Simulation summary

| Formula | Symmetry | Method | Result |
|---|---|---|---|
| W3Rh5 | #38 | DFT-r2SCAN | density of states at the Fermi level 0.80 per eV per atom |
| NiRh2Se4 | #12 | DFT-r2SCAN | formation energy per atom -0.4 eV atom⁻¹ |
| NbPtCuZn | #216 | DFT-r2SCAN | Nb-4d N(EF) per eV per Nb atom 0.52; Pt-5d N(EF) per eV per Pt atom 0.079; Cu-3d N(EF) per eV per Cu atom 0.13; Zn-3d N(EF) per eV per Zn atom 0.003 |
| FePd2Ag | P4/mmm | DFT-r2SCAN | reflectance at a wavelength of 450 nm 61 %; reflectance at a wavelength of 550 nm 59 %; reflectance at a wavelength of 633 nm 54 %; reflectance at a wavelength of 650 nm 54 % |
| Y3ScO6 | #36 | r²SCAN + spin-orbit coupling | band gap Eg including spin-orbit coupling (r2SCAN) 4.30 eV |
| Rb2ReOCl5 | #107 | r²SCAN + spin-orbit coupling | valence-band spin splitting Δv 0.00 meV; magnitude of the conduction-band spin splitting 0.00 meV |
| C14H18BrNO4S | P21 | r²SCAN+rVV10 | 2p orbital population per N atom (occupied states) 3.7; mean energy of the filled nitrogen 2p states measured from the valence band edge -4.71 eV; 3p orbital population per S atom (occupied states) 1.6; mean energy of the filled sulfur 3p states measured from the valence band edge -6.89 eV; 4p orbital population per Br atom (occupied states) 5.2; mean energy of the filled bromine 4p states measured from the valence band edge -0.99 eV |
| K2MgNiF6 | #123 | DFT-HSE06 | maximum absolute site-projected moment within Ni spheres 1.75 Bohr magnetons |